Computed values

Formula, System, Method, Orientationally averaged κ_ph at room temperature from the BTE with HSE06 force constants [W m-1 K-1], "Smallest eigenvalue of κ_lat (HSE06, phonon BTE, T = 300 K) [W m-1 K-1]", "κ_L,max/κ_L,min at room temperature (HSE06, BTE)", "Mean relative phonon linewidth at room temperature (BTE, HSE06) [%]", "Proportion of lattice thermal conductivity due to interband phonon tunnelling at room temperature (Boltzmann transport, HSE06) [%]"
calcite-type aluminium orthoborate, temperature: 300, Boltzmann equation in the hybrid HSE06, 42.17, 40.58, 1.06, 0.56, 1.09